Simulation summary

zinc-blende cadmium selenide by HSE06 → computed E_g^dir 1.504 eV [lab value: band gap 1.7 eV (sphalerite, 300 K, direct)]
AgCuF4 (silver copper fluoride) in I4/mcm, #140 by r²SCAN+U → electronic density of states at the Fermi level N(E_F) 0.62 per eV per atom
Hf5Ru6Al in Immm by r²SCAN → imaginary part of the dielectric constant due to interband transitions at 3 eV 18, imaginary part of the dielectric constant due to interband transitions at 5 eV 15
a-Hf0.8Ba0.2O1.8 on a GaN substrate by r²SCAN with hybrid band edges (remark: a learned potential made the glass) → valence band discontinuity (barrier for holes) 1.058 eV
L10 ZnPt by HSE06 → minimum optical phonon frequency ω_min at the Γ point (imaginary modes negative) 157.3 cm^-1
RuAg2O2F4 in C2/m, #12, (010) biaxial strain, ε_∥ = -3%, ε_⊥ = 0 by r²SCAN → strain energy 5.190 meV per atom, mean in-plane normal stress in the tension-positive convention -1.467 GPa
NaAgHgCl4 (sodium silver mercury chloride) in Imma, #74 by r²SCAN+rVV10 → c-axis hole effective mass 2.9 m₀, a-axis hole effective mass 2.9 m₀, hole effective mass along the b axis 5.7 m₀
Sn3AsP2 in I4/mmm, #139 by r²SCAN → minimum tin–phosphorus bond distance d_min 2.75 Å, minimum tin–arsenic bond distance d_min 2.81 Å
In7S10 (indium sulfide) in R32, #155, 600 K by r²SCAN+rVV10 → 50% quantile of the κ_L-weighted phonon frequency distribution for a 100 nm grain size 23 cm^-1, 90% quantile of the κ_L-weighted phonon frequency distribution for a 100 nm grain size 45 cm^-1
Cu2Te2O5Cl2 in P-4 by r²SCAN → square root of the per-axis mean-square displacement (MSD) of Cu at 0 K 0.046 Å, square root of the per-axis mean-square displacement (MSD) of Te at 0 K 0.037 Å, square root of the per-axis mean-square displacement (MSD) of Cl at 0 K 0.067 Å, square root of the per-axis mean-square displacement (MSD) of O at 0 K 0.062 Å
MgIn2SnO6 (magnesium indium tin oxide) in R3, #146 by r²SCAN → mean atomic volume 12.0 Å³/atom
Cr2Rh5Ge (chromium rhodium germanide) in Pbam, #55 by r²SCAN → absolute value of eQV_zz/h at the germanium nucleus 27.0 MHz, maximum germanium nuclear quadrupole resonance (NQR) frequency 4.48 MHz
CaAg2PdF6 (calcium silver palladium fluoride) in C2/m, #12 by r²SCAN → mean atomic volume 14.6 Å³/atom
Sr2Cu2ZnO2Se2 in I4/mmm, #139 by r²SCAN → frequency of the highest polar LO mode 517 cm^-1
MgZn2(AsO4)2 in P21/c, #14, Al incorporated on the Mg sublattice (Al_Mg), at the allowed chemical potentials that minimize its formation energy by r²SCAN with HSE06 band edges (remark: further charges may be stable) → E_form (E_F at midgap) 0.20 eV
R-3m CuAlO2(11-20) on P63/mmc MoSe2(0001), fit 2 by r²SCAN+rVV10 with HSE06 band edges → valence band offset ΔE_v (positive if lower in the substrate) 0.000534 eV, conduction band offset ΔE_c (positive if lower in the substrate) 2.10 eV
FePdIrO6 (iron palladium iridium oxide) in P-31c, #163 by r²SCAN+U → magnitude of the Fe spin magnetic moment with spin-orbit coupling 3.82 μ_B, magnitude of the Ir spin magnetic moment with spin-orbit coupling 0.52 μ_B, net spin moment μ_S from a spin-orbit calculation 3.32 μB per formula unit
amorphous In70Sn25Ge5 oxide by r²SCAN+rVV10 (remark: a learned potential made the glass) → 300 K min. thermal conductivity (Cahill-Pohl) 0.89 W m-1 K-1, Cahill–Pohl κ_min in the high-temperature limit 0.99 W m-1 K-1, longitudinal elastic wave speed 4.97 km/s, v_T 2.51 km/s
TiSi2(010) (Cmcm) with a Sm(0001) (P63/mmc) overlayer by r²SCAN+rVV10 → work per unit area to separate the interface into two free surfaces 3.35 J/m2, shortest nearest-neighbour distance across the interface 2.75 Å, contact potential -1.93 eV
VWSe2S2 in P-6m2 by r²SCAN+U+rVV10 and HSE06 → max. longitudinal piezo coefficient e 0.16 C/m2, effective d_33 along the optimum direction 1.2 pC/N, maximum shear piezoelectric coefficient d 2.5 pC/N, absolute value of the hydrostatic piezoelectric modulus d_h 0.0 pC/N, largest longitudinal open-circuit electric field per unit uniaxial stress 8.3 mV m/N, largest squared electromechanical coupling coefficient for thickness vibration 0.1 %
SnZnTe2 in P63mc by r²SCAN+rVV10 → effective mass of electrons 0.29 m₀
NiGa2Se4 (nickel gallium selenide) in P1, #1 by r²SCAN shifted to the HSE06 gap → computed absorption onset relative to the band gap 0.08 eV, direct absorption edge (α = 10 μm⁻¹) 2.09 eV, α_dir(589 nm) 11 per μm, ideal solar conversion efficiency of a 0.5 micron thick PV cell without phonon-assisted absorption 22.3 %
magnesium oxide in Fm-3m, #225, H interstitial defect (H_i) by PBE0 → trap level E_t − E_v (+1/-1) 5.23 eV
K2MgCoH6 (potassium magnesium cobalt hydride) in P-3m1, #164 by PBEsol → E_form -0.26 eV/atom
KYTe2 (potassium yttrium telluride) in R-3m, #166 by r²SCAN+rVV10 → barycentre of the filled part of the Te 5p band referenced to the valence band edge E_v -1.71 eV
Pd5AlP (palladium aluminum phosphide) in P4/mmm, #123 by r²SCAN → lightness (L*) 84, a* value -3, CIELAB b* 2, CIELAB chroma C* 4
ScZrMo2C3 (scandium zirconium molybdenum carbide) in Cm, #8 by r²SCAN → electric field gradient (EFG) V_zz at scandium nuclei -2.88 ×10²¹ V/m², Sc quadrupolar asymmetry parameter η_Q 0.51, absolute value of eQV_zz/h at the scandium nucleus 15.3 MHz, maximum scandium nuclear quadrupole resonance (NQR) frequency 3.20 MHz, electric field gradient (EFG) V_zz at zirconium nuclei -7.37 ×10²¹ V/m², Zr quadrupolar asymmetry parameter η_Q 0.82
TaFe6Ge6 (tantalum iron germanide) in P6/mmm, #191 by r²SCAN → modulus of rigidity (G) 90 GPa, modulus of elasticity 224 GPa
BaGa4O7 in Pmn21, at 600 K by r²SCAN → phonon frequency at which cumulative κ_lat reaches 50% of the total 60 cm^-1, phonon frequency at which cumulative κ_lat reaches 90% of the total 360 cm^-1
Sr2SnTe2S2 in P21/m, #11, Mössbauer signal from 119Sn nuclei by r²SCAN+rVV10 → isomeric shift of Sn referred to CaSnO3 or SnO2 1.56 mm/s, quadrupole splitting (QS) at the Sn site -0.45 mm/s, electric field gradient (EFG) V_zz at tin nuclei 5.28 ×10²¹ V/m², Sn quadrupolar asymmetry parameter η_Q 0.36
CuAg12Au5 intermetallic in C2/m, #12 by r²SCAN → electric field gradient (EFG) V_zz at copper nuclei -1.33 ×10²¹ V/m², Cu quadrupolar asymmetry parameter η_Q 0.21, absolute value of eQV_zz/h at the copper nucleus 7.08 MHz, maximum copper nuclear quadrupole resonance (NQR) frequency 3.57 MHz
sinhalite (MgAlBO4), 600 K by r²SCAN → intragranular κ_lat along the a axis (grain size 100 nm) 4.3 W m-1 K-1, grain-interior phonon thermal conductivity parallel to b at 100 nm grain size 8.3 W m-1 K-1, intragranular κ_lat along the c axis (grain size 100 nm) 8.7 W m-1 K-1